Calculated properties

Q: What does r²SCAN+rVV10 with HSE06 band edges give for C on Bi's site in Y3Au3Bi4 (I-43d) (in the growth that favours it most)?
A: The defect formation energy at mid-gap is 4.34 eV.

Q: What does r²SCAN with HSE06 band edges give for a N substitutional on Se in monoclinic Cu₂TiSe₃ (C2/m, No. 12) (most favourable growth environment for this defect, position 4i, (x, y, z) = (0.09, 0, 0.84))?
A: The defect formation energy at mid-gap is 1.69 eV.

Task: estimate the r²SCAN with HSE06 band edges result for S vacancy in AuInS (P21/c) (in the growth that favours it most) (remark: further charges may be stable).
Answer: defect formation energy at mid-gap 1.58 eV

Q: What does r²SCAN with HSE06 band edges give for Sn on Te's site in SrSnTeO6 (P312) (in the growth that favours it most) (remark: further charges may be stable)?
A: The defect formation energy at mid-gap is 3.27 eV.

Q: What does r²SCAN with HSE06 band edges give for a Mo substitutional on Nb in orthorhombic Nb₂Pd₃Se₈ (Pbam, No. 55) (at the chemical potential limit most favorable to the defect) (remark: further charges may be stable)?
A: The defect formation energy at mid-gap is 0.30 eV.

Task: estimate the r²SCAN with HSE06 band edges result for a Zr substitutional on Y in orthorhombic Y₃AlO₆ (Cmc2₁, No. 36) (4a site at x = 0, y = 0.1, z = 0, growth conditions giving the lowest defect formation energy) (remark: further charges may be stable).
Answer: defect formation energy at mid-gap -0.64 eV

Q: What does r²SCAN with HSE06 band edges give for a Ta substitutional on Ti in tetragonal perovskite BaTiO₃ (at the chemical potential limit most favorable to the defect) (remark: further charges may be stable; By its imaginary polar vibration the perfect crystal would distort at 0 K, and these numbers are for the undistorted form)?
A: The defect formation energy at mid-gap is -1.44 eV.

Task: estimate the r²SCAN with HSE06 band edges result for a Ca substitutional on Na in orthorhombic Na₃AgO₂ (Ibam, No. 72) (4a site at x = 0, y = 0, z = 0.25, growth conditions giving the lowest defect formation energy) (remark: further charges may be stable).
Answer: defect formation energy at mid-gap 1.44 eV

Task: estimate the r²SCAN with HSE06 band edges result for an O vacancy in trigonal GaGeO₃ (P-31m, No. 162) (at the chemical potential limit most favorable to the defect).
Answer: defect formation energy at mid-gap 1.44 eV

Task: estimate the r²SCAN with HSE06 band edges result for a Mg vacancy in orthorhombic MgB₂C₂ (Cmce, No. 64) (8f position, fractional coordinates 0, 0.22, 0.49, synthesis conditions most favouring the defect).
Answer: defect formation energy at mid-gap 1.73 eV

Q: What does r²SCAN with HSE06 band edges give for P on Si's site in AgGeSiP3 (Cm) (in the growth that favours it most)?
A: The defect formation energy at mid-gap is 1.18 eV.

Task: estimate the r²SCAN with HSE06 band edges result for a Zr substitutional on Ho in monoclinic TbHo₃S₆ (P2₁/m, No. 11) (crystallographic site 2e at (0.16, 0.25, 0.58), synthesis conditions most favoring the defect).
Answer: defect formation energy at mid-gap -0.57 eV

Q: What does r²SCAN+rVV10 with HSE06 band edges give for a F substitutional on S in triclinic YPSe₃S (P-1, No. 2) (at the chemical potential limit most favorable to the defect)?
A: The defect formation energy at mid-gap is 1.40 eV.

Q: What does r²SCAN+rVV10 with HSE06 band edges give for Br on Se's site in AgAuTeSe3 (P21/m) (site 4f at 0.06 0.01 0.29, in the growth that favours it most) (remark: further charges may be stable)?
A: The defect formation energy at mid-gap is 1.43 eV.

Task: estimate the r²SCAN+rVV10 with HSE06 band edges result for interstitial H in TeSe (P1) (in the growth that favours it most).
Answer: defect formation energy at mid-gap 1.42 eV

Task: estimate the r²SCAN with HSE06 band edges result for a H interstitial defect in monoclinic Hf₃N₄ (C2/m, No. 12) (at the chemical potential limit most favorable to the defect).
Answer: defect formation energy at mid-gap 0.16 eV

Task: estimate the r²SCAN with HSE06 band edges result for a Sb vacancy in cubic Y₃Au₃Sb₄ (I-43d, No. 220) (at the chemical potential limit most favorable to the defect) (remark: further charges may be stable).
Answer: defect formation energy at mid-gap 2.03 eV

Q: What does r²SCAN+rVV10 with HSE06 band edges give for a Zn antisite on the Te site in cubic Mg₃ZnTe₄ (P-43m, No. 215) (at the chemical potential limit most favorable to the defect) (remark: further charges may be stable)?
A: The defect formation energy at mid-gap is 3.23 eV.

Q: What does r²SCAN with HSE06 band edges give for Li on Sr's site in SrZnF4 (I41/a) (in the growth that favours it most)?
A: The defect formation energy at mid-gap is -0.21 eV.

Q: What does r²SCAN with HSE06 band edges give for a native Sb interstitial in schafarzikite-type MgSb₂O₄ (at the chemical potential limit most favorable to the defect) (remark: further charges may be stable)?
A: The defect formation energy at mid-gap is 3.72 eV.

Task: estimate the r²SCAN with HSE06 band edges result for an O vacancy in alpha-NbO₂ (16f position, fractional coordinates 0.12, 0.01, 0.26, synthesis conditions most favouring the defect) (remark: further charges may be stable; The perfect crystal gains by a distortion that a defect or a carrier set off in another calculation, so it is probably unstable at 0 K, and these numbers are for the undistorted form).
Answer: defect formation energy at mid-gap 1.90 eV

Task: estimate the r²SCAN with HSE06 band edges result for a C substitutional on N in orthorhombic Be₂PN₃ (Cmc2₁, No. 36) (4a site at x = 0, y = 0.35, z = 0.86, growth conditions giving the lowest defect formation energy).
Answer: defect formation energy at mid-gap 0.87 eV

Q: What does r²SCAN with HSE06 band edges give for interstitial O in BaSr2O3 (Immm) (in the growth that favours it most) (remark: further charges may be stable)?
A: The defect formation energy at mid-gap is 1.09 eV.

Q: What does r²SCAN+rVV10 with HSE06 band edges give for a native Cd interstitial in zinc-blende CdSe (F-43m, No. 216) (at the chemical potential limit most favorable to the defect) (remark: further charges may be stable)?
A: The defect formation energy at mid-gap is 0.49 eV.

Task: estimate the r²SCAN with HSE06 band edges result for a native Ca interstitial in scheelite-type CaSeO₄ (μi fixed by the host's decomposition phases) (remark: further charges may be stable).
Answer: defect formation energy at mid-gap 4.95 eV

Task: estimate the r²SCAN with HSE06 band edges result for a Pr substitutional on Ag in cubic spinel AgIn₅S₈ (F-43m, No. 216) (at the chemical potential limit most favorable to the defect) (remark: further charges may be stable).
Answer: defect formation energy at mid-gap -0.37 eV

Task: estimate the r²SCAN with HSE06 band edges result for F on O's site in Ag10Si4O13 (P-1) (site 2i at 0.02 0.79 0.12, in equilibrium with the phases into which the crystal would decompose).
Answer: defect formation energy at mid-gap 0.71 eV

Task: estimate the r²SCAN with HSE06 band edges result for a F substitutional on Se in hexagonal Tb₃CuSiSe₇ (P6₃, No. 173) (growth environment most conducive to this defect, lattice site 6c (0.1, 0.58, 0.74)).
Answer: defect formation energy at mid-gap 1.41 eV

Task: estimate the r²SCAN with HSE06 band edges result for a N substitutional on Te in wurtzite BeTe (at the chemical potential limit most favorable to the defect).
Answer: defect formation energy at mid-gap 1.59 eV

Q: What does r²SCAN+rVV10 with HSE06 band edges give for Al on Zn's site in HgZn2Se3 (Cc) (site 4a at 0.0 0.42 0.0, in the growth that favours it most)?
A: The defect formation energy at mid-gap is -0.13 eV.

Q: What does r²SCAN with HSE06 band edges give for a Zr substitutional on Sc in orthorhombic MgScGaO₄ (Imma, No. 74) (at the chemical potential limit most favorable to the defect) (remark: further charges may be stable)?
A: The defect formation energy at mid-gap is -0.53 eV.

Q: What does r²SCAN with HSE06 band edges give for a native Al interstitial in tetragonal InAlP₂ (I-42d, No. 122) (at the chemical potential limit most favorable to the defect) (remark: further charges may be stable)?
A: The defect formation energy at mid-gap is 3.48 eV.